crystal & symmetry & theory & wavelength at the reflectance minimum [nm] & reflectance at the dip [%] \\
\hline
Mg4Zn3Ga & R-3m & DFT-r2SCAN & 520 & 66 \\